BaTiF6 (No. 166), F self-interstitial (F_{i}), at the allowed chemical potentials that minimize its formation energy | r²SCAN with HSE06 band edges | ΔH_f (E_F = E_VBM + E_g/2) 1.46 eV
Pb5ZrTi4O15 (No. 35), Pb vacancy (V_{Pb}), Wyck. 2a, frac. coords. 0 0 0, most defect-favoring growth limit | r²SCAN with HSE06 band edges | ΔH_f (E_F = E_VBM + E_g/2) 0.36 eV
Sr3Ga4O9 (No. 2), F at the O position (F_{O}), Wyckoff position 2i (0.29, 0.24, 0.2), at the chemical potential limit that most favours the defect | r²SCAN with HSE06 band edges | ΔH_f (E_F = E_VBM + E_g/2) -0.10 eV
Sm2Ti2O5S2 (No. 139), N at the S position (N_{S}), at the allowed chemical potentials that minimize its formation energy | r²SCAN with HSE06 band edges (remark: further charges may be stable) | ΔH_f (E_F = E_VBM + E_g/2) 2.65 eV
BaAl(BO3)F2 (No. 190), B vacancy (V_{B}), at the allowed chemical potentials that minimize its formation energy | r²SCAN with HSE06 band edges | ΔH_f (E_F = E_VBM + E_g/2) 3.88 eV
SrAgScTe3 (No. 62), Te vacancy (V_{Te}), 4c site at fractional coordinates (0.4, 0.25, 0.06), growth optimized for forming this defect | r²SCAN+rVV10 with HSE06 band edges (remark: further charges may be stable) | ΔH_f (E_F = E_VBM + E_g/2) 2.92 eV
stibnite-type BiSbSe3, Se vacancy (V_{Se}), 4c site at fractional coordinates (0.21, 0.25, 0.3), growth optimized for forming this defect | r²SCAN+rVV10 with HSE06 band edges (remark: further charges may be stable) | ΔH_f (E_F = E_VBM + E_g/2) 0.45 eV
Ca2Sb (No. 139), C at the Sb position (C_{Sb}), at the allowed chemical potentials that minimize its formation energy | r²SCAN+rVV10 with HSE06 band edges (remark: further charges may be stable) | ΔH_f (E_F = E_VBM + E_g/2) 2.84 eV